Computed values

## Mo6IrPt (P4/mmm)
DFT-PBEsol results
volume of the unit cell (8 atoms): 120.4 Å³

## MgTaRh2 (I4/mmm, No. 139)
DFT-PBEsol results
volume of the unit cell: 120.1 Å³
number of atoms in the cell: 8

## LiScSi2O6 clinopyroxene (C2/c, No. 15)
DFT-r2SCAN results
volume of the unit cell (Z = 4): 441.6 Å³

## simple cubic Bi (Pm-3m, No. 221)
r2SCAN+D4 results
volume of the unit cell: 34.05 Å³
number of atoms in the cell: 1
volume per atom: 34.05 Å³

## CsBa2F5 (I4/mmm)
r2SCAN+rVV10+SOC results
volume of the unit cell (Z = 2): 336.8 Å³

## TiAuZn (P4mm, No. 99)
DFT-r2SCAN results
volume of the unit cell (6 atoms): 95.89 Å³

## CaPdNi (Imma, No. 74)
DFT-PBEsol results
volume of the unit cell (12 atoms): 198.2 Å³

## SnGeSi2O8 (P1)
DFT-PBE results
volume of the unit cell (12 atoms): 207.4 Å³

## ZrV4N5 (Immm, No. 71)
GFN1-xTB (tight binding) results
remark: doubtful: it relaxed to a cell whose proportions differ from the given one's by over 8%
volume of the unit cell (Z = 2): 171.9 Å³

## CoPS (Pca21, No. 29)
DFT-PBE results
volume of the unit cell (Z = 4): 158.9 Å³

## orthorhombic BaI2 (Pnma, No. 62)
r2SCAN+D3(BJ) results
volume of the unit cell (Z = 4): 504.8 Å³

## Sr2La3ScSn2O12 (R3, No. 146)
MACE-MPA-0 (machine-learned potential) results
volume of the unit cell (hexagonal axes, 60 atoms): 900.0 Å³
volume per atom: 15.00 Å³

## ZnHg3STe3 (Pmm2, No. 25)
Stillinger-Weber (force field) results
volume of the unit cell: 238.0 Å³
number of atoms in the cell: 8

## Y2MgPd3Al4 (P-4m2)
DFT-r2SCAN results
volume of the unit cell (10 atoms): 190.8 Å³

## Mn2Fe2PdNi (P2/m, No. 10)
DFT (LDA) results
volume of the unit cell: 63.95 Å³
number of formula units Z: 1
volume per atom: 10.66 Å³

## Ag4SiO4 (P42/n, No. 86)
DFT-HSE06 results
volume of the unit cell: 273.2 Å³
number of formula units Z: 2

## Ga2SeS (P3m1)
PBE+D3(BJ) results
volume of the unit cell (8 atoms): 185.0 Å³

## K2Sn(BO3)2 (R-3m)
DFT-r2SCAN results
volume of the unit cell (hexagonal axes): 412.5 Å³
number of atoms in the cell: 33
volume per atom: 12.50 Å³

## Mn3GaN (Pm-3m, No. 221)
DFT-r2SCAN results
volume of the unit cell: 63.70 Å³
number of formula units Z: 1
volume per atom: 12.74 Å³

## Cd2Zn3S3Se2 (R3m)
DFT (LDA) results
volume of the unit cell (hexagonal axes): 663.5 Å³
number of formula units Z: 3

## Cs2Rb2Mg4Sb3As (I4mm, No. 107)
DFT-r2SCAN results
volume of the unit cell: 822.4 Å³
number of formula units Z: 2
volume per atom: 34.27 Å³

## TiRh2Al5 (P2/m)
r2SCAN+rVV10 results
volume of the unit cell (Z = 1): 116.4 Å³

## Cd6Te5Se (P31m, No. 157)
DFT-PBE results
volume of the unit cell (12 atoms): 423.3 Å³
volume per atom: 35.28 Å³

## Ca3Tc2O7 (Cmc21)
DFT-HSE06 results
volume of the unit cell: 588.5 Å³
number of atoms in the cell: 48